PbSb2O6-type SrSb2O6 (P-31m) | r²SCAN | maximum eigenvalue of the hole effective-mass tensor: 8.22 m₀ | separation ΔE between the top valence band and the next lower band at the hole band edge: 0.42 eV | minimum CB to CB+1 separation ΔE_min around the CBM: 2.89 eV | smallest separation ΔE_min to the next band for near-edge hole states: 0.09 eV
cubic BAs (F-43m), at 6 GPa | GGA-PBEsol | unit-cell edge length a: 4.718 Å | density: 5.421 g/cc | mean nearest-neighbour (NN) spacing: 2.043 Å | shortest B–neighbor distance in the first coordination shell: 2.043 Å | longest B bond length in the first coordination shell: 2.043 Å | change in cell volume: -3.849 % [measured: BAs (F-43m) at ambient pressure: density 5.22 g/cm³; BAs (cubic, F-43m) at ambient pressure: a = 4.777 Å (298 K)]